DFT results

- CaBiO2I in Cmcm: r²SCAN shifted to the HSE06 gap + SOC refractive index n (λ → ∞) 2.22, electronic contribution to the dielectric constant 4.91, refractive index at 589 nm 2.31, birefringence Δn at long wavelengths 0.114, birefringence at 589 nm 0.132, Abbe no. 17
- trigonal Ba3ZnRu2O9 in P-3m1: r²SCAN shifted to the HSE06 gap refractive index n (λ → ∞) 2.54, electronic contribution to the dielectric constant 6.44, refractive index at 589 nm 2.81, birefringence Δn at long wavelengths 0.014, birefringence at 589 nm 0.040, direct-transition absorption onset at α = 1 × 10⁴ cm⁻¹ 2.80 eV
- tetragonal Rb4InBr5 in I4: r²SCAN+rVV10 shifted to the HSE06 gap refractive index n (λ → ∞) 1.75, electronic contribution to the dielectric constant 3.08, refractive index at 589 nm 1.81, birefringence Δn at long wavelengths 0.025, birefringence at 589 nm 0.041, Abbe no. 17
- triclinic Li3ScTi2S6 in P-1: r²SCAN shifted to the HSE06 gap refractive index n (λ → ∞) 3.29, electronic contribution to the dielectric constant 10.8, birefringence Δn at long wavelengths 1.145, birefringence at 589 nm 1.699, direct-transition absorption onset at α = 1 × 10⁴ cm⁻¹ 1.39 eV, direct-transition absorption onset at α = 10 × 10⁴ cm⁻¹ 1.52 eV
- monoclinic Ti2O3 in Cm: r²SCAN+U shifted to the HSE06 gap refractive index n (λ → ∞) 2.28, electronic contribution to the dielectric constant 5.20, refractive index at 589 nm 2.54, birefringence Δn at long wavelengths 0.173, birefringence at 589 nm 0.212, direct-transition absorption onset at α = 1 × 10⁴ cm⁻¹ 1.98 eV; vs experiment: Ti2O3 (R-3c): electronic permittivity = 27.7 (along c, IR reflectance oscillator fit)
- monoclinic C7H6HgI2N2 in P21/c: r²SCAN+rVV10 shifted to the HSE06 gap refractive index n (λ → ∞) 1.98, electronic contribution to the dielectric constant 3.93, refractive index at 589 nm 2.07, birefringence Δn at long wavelengths 0.112, birefringence at 589 nm 0.151, Abbe no. 15
- monoclinic RbSr2LaBr8 in P2/m: r²SCAN+rVV10 shifted to the HSE06 gap refractive index n (λ → ∞) 1.70, electronic contribution to the dielectric constant 2.88, refractive index at 589 nm 1.73, birefringence Δn at long wavelengths 0.029, birefringence at 589 nm 0.031, Abbe no. 37
- SrMg30MnO32 in P4/mmm: r²SCAN+U shifted to the HSE06 gap refractive index n (λ → ∞) 1.71, electronic contribution to the dielectric constant 2.94, refractive index at 589 nm 1.73, birefringence Δn at long wavelengths 0.001, birefringence at 589 nm 0.001, Abbe no. 60
- monoclinic Cs6Au2BrCl3 in C2/m: r²SCAN+rVV10 shifted to the HSE06 gap refractive index n (λ → ∞) 1.78, electronic contribution to the dielectric constant 3.17, refractive index at 589 nm 1.85, birefringence Δn at long wavelengths 0.003, birefringence at 589 nm 0.010, Abbe no. 15
- hexagonal Rb6BiSb in P-6m2: r²SCAN shifted to the HSE06 gap + SOC refractive index n (λ → ∞) 2.87, electronic contribution to the dielectric constant 8.26, refractive index at 589 nm 2.53, birefringence Δn at long wavelengths 0.229, birefringence at 589 nm 0.343, direct-transition absorption onset at α = 1 × 10⁴ cm⁻¹ 0.42 eV
- orthorhombic BaTeF6 in Fdd2: r²SCAN shifted to the HSE06 gap refractive index n (λ → ∞) 1.59, electronic contribution to the dielectric constant 2.53, refractive index at 589 nm 1.61, birefringence Δn at long wavelengths 0.027, birefringence at 589 nm 0.029, Abbe no. 55
- CaGaSnH in P3m1: r²SCAN shifted to the HSE06 gap refractive index n (λ → ∞) 3.71, electronic contribution to the dielectric constant 13.8, refractive index at 589 nm 4.92, birefringence Δn at long wavelengths 0.586, birefringence at 589 nm 1.080, direct-transition absorption onset at α = 1 × 10⁴ cm⁻¹ 1.58 eV